Calculated properties

According to r2SCAN + spin-orbit coupling, Ca2CoRh2 [Immm, orthorhombic] has a m_L(Co) with spins along the a direction of 0.094 μB.

At the r2SCAN + spin-orbit coupling level, MnCo2 [P-3m1, trigonal] shows an orbital moment of Co for c-axis magnetisation of 0.073 μB and a m_L(Co) with spins along the a direction of 0.069 μB.

At the r2SCAN + spin-orbit coupling level, ZrFeAs [I4/mmm, tetragonal] shows an orbital moment of Zr for c-axis magnetisation of -0.002 μB and an orbital moment of Fe for c-axis magnetisation of 0.055 μB.

According to r2SCAN + spin-orbit coupling, FeCo2CuN [P4/mmm, tetragonal] has an orbital moment of Cu for c-axis magnetisation of 0.006 μB, an orbital moment of N for c-axis magnetisation of 0.003 μB and a m_L(Co) with spins along the a direction of 0.061 μB.

At the r2SCAN + spin-orbit coupling level, Mn3PdO8 [R-3m, rhombohedral] shows an orbital moment of Pd for c-axis magnetisation of 0.008 μB and a m_L(Pd) with spins along the a direction of 0.002 μB.

At the r2SCAN + spin-orbit coupling level, VPt2Ag [P4/mmm, tetragonal] shows a m_L(V) with spins along the a direction of 0.044 μB.

At the r2SCAN + spin-orbit coupling level, NaVSi2O6 [C2/c] shows a V orbital moment for magnetization along the b axis of -0.040 μB.

According to r2SCAN + spin-orbit coupling, Zr4CrBi2 [I4/mcm] has an orbital moment of Cr for c-axis magnetisation of -0.015 μB and a m_L(Cr) with spins along the a direction of -0.022 μB.

According to r2SCAN + spin-orbit coupling, Mn3Cr2Ge3O12 garnet has a m_L(Cr) with spins along the a direction of -0.026 μB.

According to r2SCAN + spin-orbit coupling, NiPdPtCu [I-4m2, tetragonal] has a m_L(Pt) with spins along the a direction of 0.102 μB.

At the r2SCAN + spin-orbit coupling level, YMnGa2 [Cmcm, orthorhombic] shows an orbital moment of Y for c-axis magnetisation of -0.001 μB.

At the r2SCAN + spin-orbit coupling level, VCrRu [P4/nmm, tetragonal] shows an orbital moment of V for c-axis magnetisation of -0.007 μB and a m_L(V) with spins along the a direction of -0.006 μB.

According to r2SCAN + spin-orbit coupling, Zr2Mn3Al [P6_3/mmc, hexagonal] has an orbital moment of Zr for c-axis magnetisation of -0.004 μB.

According to r2SCAN + spin-orbit coupling, Na2InVF8 [Cmmm, orthorhombic] has a m_L(V) with spins along the a direction of -0.047 μB and an orbital moment of V for c-axis magnetisation of -0.032 μB.

According to r2SCAN + spin-orbit coupling, Zr2CoNi3Si4 [P-4m2] has an orbital moment of Co for c-axis magnetisation of 0.040 μB.

At the r2SCAN + spin-orbit coupling level, VCoNi6 [Amm2, orthorhombic] shows a V orbital moment for magnetization along the b axis of -0.012 μB, a Co orbital moment for magnetization along the b axis of 0.059 μB, an orbital moment of V for c-axis magnetisation of -0.007 μB and an orbital moment of Co for c-axis magnetisation of 0.061 μB.

According to r2SCAN + spin-orbit coupling, MoFe4Cu [F-43m, cubic] has a m_L(Mo) with spins along the a direction of -0.018 μB, a m_L(Fe) with spins along the a direction of 0.037 μB and a m_L(Cu) with spins along the a direction of 0.004 μB.

At the r2SCAN + spin-orbit coupling level, Ti3Co2In3 [P-62m, hexagonal] shows an orbital moment of Co for c-axis magnetisation of 0.049 μB and a m_L(Co) with spins along the a direction of 0.049 μB.

According to r2SCAN + spin-orbit coupling, NiPd4Pt [C2/m, monoclinic] has a Pt orbital moment for magnetization along [203] of 0.093 μB and a Pt orbital moment for magnetization along the b axis of 0.134 μB.

At the r2SCAN + spin-orbit coupling level, HgMnSe2 [R-3m, rhombohedral] shows an orbital moment of Hg for c-axis magnetisation of 0.001 μB and a m_L(Hg) with spins along the a direction of 0.003 μB.

At the r2SCAN + spin-orbit coupling level, V2MoPd [P4/mmm, tetragonal] shows an orbital moment of V for c-axis magnetisation of -0.013 μB, an orbital moment of Pd for c-axis magnetisation of 0.005 μB, a m_L(V) with spins along the a direction of -0.008 μB and a m_L(Pd) with spins along the a direction of 0.005 μB.

At the r2SCAN + spin-orbit coupling level, KSr2Cr2F11 [I4/mmm, tetragonal] shows an orbital moment of Cr for c-axis magnetisation of -0.024 μB and a m_L(Cr) with spins along the a direction of -0.025 μB.

At the r2SCAN + spin-orbit coupling level, KMnVBr6 [C2/c] shows a V orbital moment for magnetization along the b axis of -0.027 μB.

At the r2SCAN + spin-orbit coupling level, CaCo2Ga [P63/mmc] shows an orbital moment of Co for c-axis magnetisation of 0.061 μB and a m_L(Co) with spins along the a direction of 0.061 μB.